Simulation summary

compound & space group & system & functional & remark & result \\
\hline
tetragonal Sr2Ag4Zn3In & P-4m2 & - & r2SCAN & - & reflectivity at 450 nm 74 %; reflectivity at 550 nm 81 %; reflectivity at 633 nm 82 %; reflectivity at 650 nm 82 % \\
tetragonal DyNi9In2 & P4/mbm & - & r2SCAN & - & 5d-projected electron count per Dy site in the occupied bands 2.3; Dy 5d-band center vs. E_F (occupied states) -2.83 eV; 3d-projected electron count per Ni site in the occupied bands 8.8; Ni 3d-band center vs. E_F (occupied states) -2.12 eV; 5s-projected electron count per In site in the occupied bands 1.2; In 5s-band center vs. E_F (occupied states) -6.81 eV \\
triclinic MoHC2O3Cl6 & P-1 & - & r2SCAN+U+rVV10 & - & E_above_hull 143 meV per atom; mass density 2.51 g/cm³ \\
trigonal Sr3Ni2Zn2As4 & P-3m1 & - & r2SCAN & - & transport spin polarization -10 % \\
tetragonal MnFe7 & I4/mmm & - & r2SCAN & - & saturation magnetisation μ_0M_s 2.67 T; spin polarization at the Fermi level -61 % \\
monoclinic Ba2CeSbO6 & C2/m & - & r2SCAN+U & - & net magnetization 0.10 Bohr magnetons per atom \\
rhombohedral CaLaTeSe & R3m & - & r2SCAN+rVV10 & - & CIELAB lightness L* 44; colour parameter a* 5; CIELAB yellow-blue coordinate b* -10; chroma C* 11 \\
monoclinic La2ZnO4 & C2/m & - & r2SCAN & - & electron effective mass m_e* along the b direction 0.54 m_0; electron effective mass along a direction 2° from [001] 0.58 m_0; m_e* at 2° from the (100) plane normal 0.66 m_0 \\
m-HfO2 & - & missing hafnium atom (v_Hf) & r2SCAN & the host may rearrange around v_Hf(-1) & metastable double acceptor level (-/2-) above E_v 1.30 eV \\
Ag4SnP10 & R3m & holes & HSE06+SOC & - & S (300 K, doping 1e+18 cm⁻³) 0 uV/K; S (300 K, doping 1e+19 cm⁻³) 128 uV/K; S (300 K, doping 1e+20 cm⁻³) 55 uV/K \\
rhombohedral Rb3Ce3ThSe8 & R-3m & - & r2SCAN+rVV10 & - & shortest Th–Se bond length 2.92 Å; shortest Ce–Se bond length 2.98 Å; shortest Rb–Se bond length 3.46 Å \\
monoclinic Cr4OF11 & C2 & for T = 600 K & r2SCAN+U & - & κ_ph 6.5 W/m-K; lattice contribution to thermal conductivity in the isotopically pure limit 6.5 W/m-K; lattice thermal conductivity at a grain size of 100 nm 5.4 W/m-K; phononic thermal diffusivity 1.9 mm²/s; isochoric volumetric heat capacity 3.39 MJ/(m³ K); heat-capacity-weighted anharmonic linewidth (% of frequency) 3.4 \\